1. Rh2Cu2Zn2Ge in I4/mmm: r2SCAN+rVV10 cell volume V 179.2 Å³, number of formula units Z 2
2. Zn₃Cd₂MgO₆ in P31m, No. 157: SevenNet-0 (machine-learned potential) volume of the conventional unit cell 165.8 Å³, number of atoms in the cell 12, volume per atom 13.82 Å³
3. beta-Pt₃Nb: r2SCAN+D4 volume of the conventional unit cell (Z = 4) 248.6 Å³
4. BaSr3Zn4In4 in Pm: HSE06 conventional cell volume 335.8 Å³, number of formula units Z 1
5. SeO2 in P42/mbc: HSE06+D3 unit cell volume 345.1 Å³, number of atoms in the cell 24
6. AlGaP₂N₄ in Pmm2, No. 25: LDA unit cell volume 85.89 Å³, number of formula units Z 1, volume per atom 10.74 Å³
7. Sn₂Ge₅C in P3m1, No. 156: LDA volume of the unit cell 181.4 Å³, number of formula units Z 1
8. NH₄In₄I₅ in Cmm2, No. 35: r2SCAN+rVV10 unit cell volume 761.6 Å³, number of formula units Z 2
9. TcHg₁₀CaTe₄S₈ in P1, No. 1: r2SCAN+rVV10 volume of the unit cell 665.0 Å³, number of atoms in the cell 24
10. ordered Mg₀.₄Cd₀.₆Se in R3̄m, No. 166: r²SCAN conventional cell volume (hexagonal axes) 660.7 Å³, number of atoms in the cell 30
11. Cd2GeSiAs4 in I-4: SOGGA conventional cell volume 386.0 Å³, number of formula units Z 2
12. chromium aluminum carbide MAX phase: AM05 conventional cell volume (8 atoms) 86.00 Å³
13. AlTi₃Pt₃Co in C222, No. 21: EAM (force field) volume of the unit cell 245.6 Å³, number of atoms in the cell 16
14. Rb5Li6B11O22 in C2: optB88-vdW unit cell volume (Z = 2) 1093 Å³
15. Ga₂Cu₃Ca in Cmcm, No. 63: r²SCAN unit-cell volume 399.6 Å³, number of formula units Z 4
16. tungsten triselenide in Pm3̄m, No. 221: PET-OMAD-S (machine-learned potential) cell volume (4 atoms) 116.6 Å³
17. Al₅InN₆ in Cm, No. 8: r²SCAN unit-cell volume (24 atoms) 268.2 Å³
18. Be₃Cs₄O₅ in C2/c, No. 15: r²SCAN volume of the conventional unit cell 895.7 Å³, number of formula units Z 4, volume per atom 18.66 Å³
19. InB₃O₆ in C2, No. 5: MACE-MPA-0 (machine-learned potential) unit cell volume (Z = 2) 249.5 Å³, volume per atom 12.48 Å³
20. Na3Mn2CrSe6 in C2/m: r²SCAN cell volume 508.1 Å³, number of atoms in the cell 24
21. Ti4VHTe4 in I4/m: r²SCAN unit cell volume 393.0 Å³, number of formula units Z 2
22. Ru₂ScGe₂ in Pbcm, No. 57: r²SCAN cell volume 312.6 Å³, number of formula units Z 4
23. Cd2Si in Fm-3m: PBEsol cell volume 257.5 Å³, number of formula units Z 4
24. MoNb₂TaP₄ in Pmm2, No. 25: LDA volume of the conventional unit cell (8 atoms) 120.7 Å³